DFT results

MgV₂F₆ (No. 12) / rVV10 (remark: not the ground state) / magnetic moment: 6.00 μB per formula unit
CoWTe4 (Pmn21) / r2SCAN (remark: the magnetic order is undecided) / magnetic moment: 0.54 μB per formula unit
CaTl₃ (No. 139) / r2SCAN / magnetic moment: 0.00 μB per formula unit
Ti₃Bi (No. 223) / r2SCAN / magnetic moment: 2.63 μB per formula unit
MgFe₂O₂(BO₃) (No. 55) / r2SCAN+U / magnetic moment: 0.00 μB per formula unit
TaPd12In3 (Cmmm) / r2SCAN / magnetic moment: 0.00 μB per formula unit
Tl₂EuF₈ (No. 139) / r2SCAN+rVV10 (remark: the magnetic order is undecided) / magnetic moment: 6.34 μB per formula unit
Ba₂PtTe (No. 225) / r2SCAN / magnetic moment: 0.00 μB per formula unit
CoNi5Al2 (Amm2) / r2SCAN (remark: the magnetic order is undecided) / magnetic moment: 0.00 μB per formula unit
K₂VCl₃F (No. 71) / HSE06 (remark: not the ground state) / magnetic moment: 3.00 μB per formula unit
La₄Zn₂O (No. 227) / r2SCAN / magnetic moment: 0.00 μB per formula unit
Fe₅Co₆Al (No. 71) / HSEsol / magnetic moment: 25.00 μB per formula unit
Hf₃P₂S₃ (No. 63) / r2SCAN+rVV10 / magnetic moment: 0.00 μB per formula unit
Sr2YMg (P4mm) / r2SCAN / magnetic moment: 1.29 μB per formula unit
BaP₈ (No. 2) / r2SCAN / magnetic moment: 0.00 μB per formula unit
D03 Fe₃Ga (No. 225) / HSE12s / magnetic moment: 9.14 μB per formula unit
Fe₂BiSbO₈ (No. 71) / PBEsol+U (remark: not the ground state) / magnetic moment: 10.00 μB per formula unit
Cs₂MoBr₅I (No. 107) / LDA (remark: another spin order may be lower) / magnetic moment: 2.00 μB per formula unit
HfNi2ZnSb2 (I-42d) / r2SCAN / magnetic moment: 0.00 μB per formula unit
CaMgS₂ (No. 141) / r2SCAN / magnetic moment: 0.00 μB per formula unit
Ni₂Pt₅Ge (No. 55) / r2SCAN / magnetic moment: 0.00 μB per formula unit
LiSm2IrO6 (P21/c) / PBE (remark: 4f moments left out) / magnetic moment: 0.00 μB per formula unit
Na9GdGe4S12 (C2) / r2SCAN / magnetic moment: 7.00 μB per formula unit
Fe2Co3Pt3 (Pmmm) / r2SCAN / magnetic moment: 13.17 μB per formula unit
Cr₂MnRu (No. 47) / r2SCAN / magnetic moment: 3.11 μB per formula unit
L21 Ni₂VGa / r2SCAN+rVV10 / magnetic moment: 0.00 μB per formula unit
Co₃Ga (No. 139) / r2SCAN / magnetic moment: 4.89 μB per formula unit
BaNpO2(PO4)·H2O (P21/c) / r2SCAN / magnetic moment: 0.00 μB per formula unit
half-Heusler YAuSn / r2SCAN / magnetic moment: 0.00 μB per formula unit
Rb₇Cu₆O₁₃ (No. 63) / r2SCAN+U (remark: the magnetic order is undecided) / magnetic moment: 1.00 μB per formula unit
Na2MnSnSe4 (I-4) / LDA / magnetic moment: 0.00 μB per formula unit
V8CrFe3 (C2/m) / r2SCAN (remark: doubtful; another spin order may be lower) / magnetic moment: 1.54 μB per formula unit